Computed values

- zirconium iridium beryllium phosphide Zr3Ir3BeP2 (P-62m, No. 189): PBEsol, quasi-harmonic to first order, at constant pressure constant-pressure heat capacity at 300 K calculated with PBEsol 205.2 J/(mol K)
- HfCu2Si2 (I4/mmm): PBEsol, quasi-harmonic to first order, at constant pressure, with the electrons' part, if any constant-pressure heat capacity at 300 K calculated with PBEsol 113.5 J/(mol K)
- Ga5Si11As4 (P-4m2, No. 115): PBEsol, quasi-harmonic to first order, at constant pressure, with the electrons' part, if any constant-pressure heat capacity at 300 K calculated with PBEsol 436 J/(mol K)
- rocksalt lanthanum monoselenide (LaSe): PBEsol, quasi-harmonic to first order, at constant pressure, with the electrons' part, if any constant-pressure heat capacity at 300 K calculated with PBEsol 49.8 J/(mol K) [observed: heat capacity 11.757 cal/(mol K) (298 K)]
- K2LaClF4 (P4/mmm, No. 123): PBEsol, quasi-harmonic to first order, at constant pressure constant-pressure heat capacity at 300 K calculated with PBEsol 193.6 J/(mol K)
- Ce-Ti-Bi compound Ce3TiBi5 (P6_3/mcm, No. 193): PBEsol, quasi-harmonic to first order, at constant pressure, with the electrons' part, if any constant-pressure heat capacity at 300 K calculated with PBEsol 238.5 J/(mol K)
- zirconium nitride Zr6N (R-3, No. 148): PBEsol, quasi-harmonic to first order, at constant pressure, with the electrons' part, if any constant-pressure heat capacity at 300 K calculated with PBEsol 163.1 J/(mol K)
- cinnabar HgTe (P3121): PBEsol, quasi-harmonic to first order, at constant pressure constant-pressure heat capacity at 300 K calculated with PBEsol 50.8 J/(mol K) [observed: HgTe (F-43m): heat capacity 53.8 J/(mol K) (300 K)]
- δ-Ni5Ga3: PBEsol, quasi-harmonic to first order, at constant pressure, with the electrons' part, if any constant-pressure heat capacity at 300 K calculated with PBEsol 192.8 J/(mol K)
- hexagonal tantalum diboride (TaB2): PBEsol, quasi-harmonic to first order, at constant pressure constant-pressure heat capacity at 300 K calculated with PBEsol 51.0 J/(mol K) [observed: heat capacity 48.1 J/(mol K) (hexagonal, 298 K)]
- Ti2CH (P3m1, No. 156): PBEsol, quasi-harmonic to first order, at constant pressure constant-pressure heat capacity at 300 K calculated with PBEsol 62.0 J/(mol K)
- ilmenite-type MgSnO3 (R-3): PBEsol, quasi-harmonic to first order, at constant pressure, with the electrons' part, if any constant-pressure heat capacity at 300 K calculated with PBEsol 96.5 J/(mol K)
- NbBO4 (I41/amd): PBEsol, quasi-harmonic to first order, at constant pressure constant-pressure heat capacity at 300 K calculated with PBEsol 91.2 J/(mol K)
- Ni-Ga-Al compound Ni3Ga4Al3 (Im-3m, No. 229): PBEsol, quasi-harmonic to first order, at constant pressure, with the electrons' part, if any constant-pressure heat capacity at 300 K calculated with PBEsol 236 J/(mol K)
- Cs2Ba3GeCl4 (Immm, No. 71): PBEsol, quasi-harmonic to first order, at constant pressure, with the electrons' part, if any constant-pressure heat capacity at 300 K calculated with PBEsol 260 J/(mol K)
- alpha-silver aluminate (AgAlO2): PBEsol, quasi-harmonic to first order, at constant pressure, with the electrons' part, if any constant-pressure heat capacity at 300 K calculated with PBEsol 74.8 J/(mol K)
- protactinium osmium arsenide Pa2OsAs (R-3m, No. 166): PBEsol, quasi-harmonic to first order, at constant pressure constant-pressure heat capacity at 300 K calculated with PBEsol 101.2 J/(mol K)
- Ba-Au compound BaAu2 (P6/mmm, No. 191): PBEsol, quasi-harmonic to first order, at constant pressure, with the electrons' part, if any constant-pressure heat capacity at 300 K calculated with PBEsol 75.9 J/(mol K)
- Sc2CSb (P6_3/mmc, No. 194): PBEsol, quasi-harmonic to first order, at constant pressure, with the electrons' part, if any constant-pressure heat capacity at 300 K calculated with PBEsol 88.4 J/(mol K)
- scandium niobium gallium carbide ScNbGaC (P-6m2, No. 187): PBEsol, quasi-harmonic to first order, at constant pressure constant-pressure heat capacity at 300 K calculated with PBEsol 84.4 J/(mol K)
- yttrium nickel carbide Y4Ni2C5 (Pmm2, No. 25): PBEsol, quasi-harmonic to first order, at constant pressure, with the electrons' part, if any constant-pressure heat capacity at 300 K calculated with PBEsol 223 J/(mol K)
- Mo-Al compound MoAl12 (Im-3, No. 204): PBEsol, quasi-harmonic to first order, at constant pressure, with the electrons' part, if any constant-pressure heat capacity at 300 K calculated with PBEsol 300 J/(mol K)
- lithium zirconium titanium nitride Li4ZrTiN4 (P2, No. 3): PBEsol, quasi-harmonic to first order, at constant pressure, with the electrons' part, if any constant-pressure heat capacity at 300 K calculated with PBEsol 179 J/(mol K)
- thorium palladium germanide Th2Pd3Ge4 (Amm2, No. 38): PBEsol, quasi-harmonic to first order, at constant pressure, with the electrons' part, if any constant-pressure heat capacity at 300 K calculated with PBEsol 223.2 J/(mol K)